formula & lab value & functional & remark & result \\
\hline
WC (11$\bar{2}$0) with a Ta$_2$Ni (110) overlayer & - & r2SCAN+rVV10 & - & work of interfacial separation 5.89 J m⁻²; minimum distance across the interface d$_{min}$ 2.25 Å; V$_{CPD}$ -0.829 eV \\
La$_{10}$Si$_8$O$_3$ (10$\bar{1}$0) with an AuSn$_4$ (001) overlayer & - & r2SCAN+rVV10 & - & work of interfacial separation 1.63 J m⁻²; minimum distance across the interface d$_{min}$ 2.68 Å; V$_{CPD}$ 1.29 eV \\
InGaAs$_2$ (100) [zincblende (110)] with a Sr$_2$Nb$_2$O$_7$ (010) overlayer & - & r2SCAN+rVV10 & - & work of interfacial separation 0.80 J m⁻²; minimum distance across the interface d$_{min}$ 2.32 Å; interfacial dipole -1.44 eV \\
rhombohedral Ga$_2$O$_3$ (0001) with a Dy (0001) overlayer & - & r2SCAN+rVV10 & this method failed a lab check: work of separation & work of interfacial separation 3.04 J m⁻² \\
ZrSe$_2$ (0001) with a ZrCl$_2$ (0001) overlayer & - & r2SCAN+rVV10 & - & work of interfacial separation 0.273 J m⁻²; minimum distance across the interface d$_{min}$ 3.36 Å; interfacial dipole -1.19 eV \\
Ca (001) on N-terminated Ta$_2$N (0001) (ε-Fe2N type) & - & r2SCAN+rVV10 & - & work of separation (WoS) 2.17 J m⁻²; adhesion work (no more than twice the surface energy of the metal) 1.10 J m⁻²; equilibrium contact angle 0 deg; interfacial separation 1.67 Å \\
Sn (100) on Al$_2$O$_3$ (0001) (corundum structure) & Sn on Al2O3: work of adhesion 0.204 J/m² (liquid metal, at metal's melting point) & r2SCAN+rVV10 & this method failed a lab check: a work of adhesion's change between two substrates & work of separation (WoS) 0.67 J m⁻²; adhesion work (no more than twice the surface energy of the metal) 0.67 J m⁻²; equilibrium contact angle 83 deg \\
Cu (111) on Bi$_2$O$_3$ ($\bar{1}$01) (bismite type) & - & r2SCAN+rVV10 & this method failed a lab check: a work of adhesion's change between two substrates & work of separation (WoS) 0.76 J m⁻²; adhesion work (no more than twice the surface energy of the metal) 0.76 J m⁻²; equilibrium contact angle 126 deg \\